With PET-OMAD-S (machine-learned potential), we obtain for stannite Cu2CdGeSe4 [I-42m] a lowest optical phonon at the zone centre (negative if imaginary) of 47.32 cm⁻¹, a mean linear thermal expansion coefficient at 300 K of 8.435 10⁻⁶/K, a mean Grüneisen parameter at 300 K of 0.910, a heat capacity at constant pressure at 300 K of 191.60 J/(mol K) and an entropy at 298.15 K of 311.84 J/(mol K).
With r2SCAN+rVV10, we obtain for Cs6PaO6 [R-3] an energy above hull of 0.0 meV/atom, a cohesive energy of 4.30 eV/atom, a states at Fermi level of 0.54 per eV per atom, an unenhanced Sommerfeld coefficient of 16.5 mJ/(mol K²), a density of 5.84 g/cm³ and a formation energy with spin-orbit coupling of -2.130 eV/atom.
With PBEsol+DMFT, we obtain for the Y-Ru-Zn compound YRuZn₂ [I4/mmm, tetragonal] an electronic heat capacity coefficient γ of 3.664 mJ/(mol K²).
With DFT-r2SCAN, we obtain for La3Ag7Si4 [C2/m] an energy above hull of 85 meV/atom, a cohesive energy of 3.98 eV/atom, a states at Fermi level of 0.31 per eV per atom, an unenhanced Sommerfeld coefficient of 10.4 mJ/(mol K²) and a density of 7.40 g/cm³.
With DFT-r2SCAN, we obtain for ordered Zr₀.₅Ti₁.₅Co [Cmcm, orthorhombic] an energy above hull of 100 meV/atom, a cohesive energy of 5.04 eV/atom, a states at Fermi level of 0.84 per eV per atom, an unenhanced Sommerfeld coefficient of 5.94 mJ/(mol K²) and a density of 6.24 g/cm³.
With DFT-r2SCAN, we obtain for CaGa2O4 [P21/c] an isochoric heat capacity (50 K) of 22.4 J/(mol K), an isochoric heat capacity (100 K) of 58.8 J/(mol K), an isochoric heat capacity (200 K) of 106.4 J/(mol K), an isochoric heat capacity (298 K) of 132.3 J/(mol K), an isochoric heat capacity (600 K) of 161.0 J/(mol K) and an isochoric heat capacity (1000 K) of 169.4 J/(mol K).
Calculations on HfZrV6N8 [Fmmm] with PBEsol+DMFT yield an electronic heat capacity coefficient γ of 45.25 mJ/(mol K²).
With DFT-r2SCAN, we obtain for the Y-Mg-Au compound YMg₄Au₂ [P4₂/mnm, tetragonal] an energy above hull of 44 meV/atom, a cohesive energy of 3.06 eV/atom, a states at Fermi level of 0.60 per eV per atom, an unenhanced Sommerfeld coefficient of 9.94 mJ/(mol K²), a density of 6.41 g/cm³ and a formation energy with spin-orbit coupling of -0.540 eV/atom.